DFT results

Crystal, Symmetry, Theory, Result
Cs2NaLaF6, #87, r2SCAN, volume of the conventional unit cell (20 atoms) 396.7 Å³
In7P4Sb3, #160, PET-OMAD-S (machine-learned potential), volume of the conventional unit cell (hexagonal axes) 1222 Å³; number of formula units Z 3
Mn6Ni16Si7, Fm-3m, r2SCAN, volume of the conventional unit cell 1347 Å³; number of atoms in the cell 116
PbZn4S3Se2, Imm2, r2SCAN, volume of the conventional unit cell 467.4 Å³; number of atoms in the cell 20